First-principles data

formula	space group	functional	birefringence	refractive index
O7SnTi3	P21/m	r2SCANh, of the electrons alone, at long wavelengths	0.086	2.413